Within r2SCAN, Rh2FeTi (P4/mmm) is found to have an interband contribution to ε2 at 0.5 eV of 28, an interband contribution to ε2 at 0.75 eV of 40, an interband contribution to ε2 at 1 eV of 41, an interband contribution to ε2 at 1.25 eV of 34, an interband contribution to ε2 at 1.5 eV of 34 and an interband contribution to ε2 at 2 eV of 34. NiTa2Se7 (C2/m) was studied in r2SCAN+rVV10, where its elastic constant C44 equals 45.6 GPa, its elastic constant C55 equals 18.3 GPa, its elastic constant C66 equals 13.7 GPa, its elastic constant C15 equals 0.6 GPa, its elastic constant C25 equals -1.7 GPa and its elastic constant C35 equals -15.5 GPa. Within MS2, InSc2BN4 (Pm) is found to have an average electron effective mass of 0.19 mₑ. Within r2SCAN, Ba2AgScO4 (P4/mmm) (at 300 K) is found to have a phononic part of the thermal conductivity of 3.4 W/(m·K), a kL (no isotope scattering) of 3.4 W/(m·K), a lattice thermal conductivity of a polycrystal with 100 nm grains of 2.6 W/(m·K), a lattice thermal diffusivity of 1.7 mm²/s, a volumetric specific heat at constant volume of 1.99 MJ/(m³ K) and an anharmonic phonon linewidth as a percentage of phonon frequency (weighted by heat capacity) of 4.7. A Ni-on-Cr substitution in CrRb2H5 (P4/mmm) (substituted fraction x = 1/4) was studied in LDA (remark: not the ground state), where its substitution energy E_sub equals -1.43 eV. Within r2SCAN+rVV10, C26H32N4NiO4P2S4 (P-1) is found to have a valence band edge splitting ΔEv between spin channels of 0.47 eV and an E_CBM(opposite spin) − E_CBM of 0.68 eV. Within r2SCAN, Zr6AgAu (I4/mmm) is found to have a real part of the dielectric function at 633 nm of -9.3 and an imaginary part of the dielectric function at 633 nm of 27. Within HSE06, rubidium hydrogen sulfate (P21/c) is found to have a calculated minimum direct energy gap of 7.42 eV and a calculated band gap with SOC of 7.42 eV. Within r2SCAN, CaEu(OH)2Cl2 (P3m1) is found to have a net magnetic moment μ of 0.88 Bohr magnetons per atom. P6/mmm AlB2(0001) on P3121 AlAsO4(0001) was studied in r2SCAN+rVV10 with HSE06 band edges (remark: this method failed a lab check: a barrier's change between two metals on one substrate), where its electron injection barrier equals 0.98 eV and its hole injection barrier equals 5.26 eV. Within PBEsol, Cs2PtCl2Br2 (Pmm2) (-2% biaxial strain in the (001) plane) is found to have an energy difference ΔE with respect to the unstrained lattice of 2.294 meV atom⁻¹ and an average in-plane stress (σxx + σyy)/2 (tensile > 0) of -0.497 GPa. a (100)-oriented Au3V surface (P4/nmm) (9.3 Å thick film) was studied in PBEsol, where its E_surf equals 1.38 J/m^2. Within r2SCAN, the S–vacancy complex (S_O–V_O) in zinc oxide is found to have a metastable (1+/2+) CTL above the VBM of 0.94 eV and a metastable (0/1+) CTL above the VBM of 0.43 eV. Within MACE-MPA-0 (machine-learned potential), Al3Ir2RuSc3 (P-62m) (-3.6% uniaxial strain parallel to [0001]) is found to have a volume per atom of 16.3 A^3/atom. Within r2SCAN, YTa2Si2 (I4/mmm) is found to have an EFG tensor eigenvalue Vzz for Si of 1.18 ×10²¹ V/m² and a silicon electric field gradient (EFG) asymmetry parameter of 0.00. Pd2Co2Hf3As4 (Pm) was studied in r2SCAN, where its nearest-neighbour Co–As distance equals 2.30 Å, its nearest-neighbour Pd–As distance equals 2.48 Å and its nearest-neighbour Hf–As distance equals 2.63 Å.